Computed values

Compound & Symmetry & System & Functional & Density of states within about 0.4 eV of the Fermi level [states/eV per atom] \\
\hline
hexagonal ZrW$_{2}$AlC$_{2}$ & P6$_{3}$/mmc & - & TASK & 0.418 \\
YScInAl & P4mm & - & HSE06 & 0.445 \\
rhombohedral Pd$_{3}$Te$_{2}$ & R32 & - & vdW-DF & 0.484 \\
tetragonal Ca$_{2}$Pd$_{4}$SnGeSi$_{2}$ & P4mm & 1:1 superlattice & AM05 & 0.510 \\